monoclinic MgCr$_{2}$ZrTe$_{5}$ in P2$_{1}$/m; r2SCAN+rVV10; cell volume (72 atoms) 1843 Å³
orthorhombic NbTi$_{3}$Si$_{2}$Ge$_{2}$ in Pmmm; DFT-PBEsol; cell volume (8 atoms) 122.5 Å³
beta-Zn2V2O7 in C2/m; DFT-r2SCAN; cell volume (Z = 2) 266.6 Å³
cubic SiC$_{2}$N$_{4}$ in Pn$\bar{3}$m; DFT-HSE06; cell volume (Z = 2) 292.1 Å³
hexagonal ScAgAl in P$\bar{6}$m2; DFT-PBEsol; cell volume 55.00 Å³; number of atoms in the cell 3
cubic potassium iodide (KI) in Fm$\bar{3}$m; DFT-PBE; cell volume (8 atoms) 370.5 Å³; volume per atom 46.31 Å³
rutile niobium dioxide; DFT-PBEsol; cell volume 69.55 Å³; number of atoms in the cell 6
L12 ZrRh$_{3}$ in Pm$\bar{3}$m; DFT-PBEsol; cell volume 59.54 Å³; number of atoms in the cell 4
trigonal Li2ThF6 in P321, trigonal; PBE0; cell volume (Z = 1) 102.4 Å³
B1 magnesium sulphide; DFT-PBEsol; cell volume 139.2 Å³; number of formula units Z 4
AlB5N6 in P-62m; PET-MAD-S 1.6+D3(BJ) (machine-learned potential); cell volume 114.7 Å³; number of formula units Z 1
orthorhombic platinum dibromide (PtBr$_{2}$) in Pnnm; r2SCAN+rVV10; cell volume (Z = 2) 157.8 Å³
hexagonal W$_{3}$ZrS$_{4}$Se$_{4}$ in P$\bar{6}$m2; PBE+D3(BJ); cell volume (Z = 1) 233.0 Å³
monoclinic LiBiCl$_{4}$ in C2/m; SevenNet-l3i5+D3(BJ) (machine-learned potential); cell volume 306.2 Å³; number of atoms in the cell 12
monoclinic WTa$_{7}$ in P2/m; DFT-PBEsol; cell volume (8 atoms) 139.0 Å³; volume per atom 17.38 Å³
hexagonal tungsten mononitride (WN) in P6$_{3}$/mmc; DFT-PBE; cell volume (Z = 4) 81.73 Å³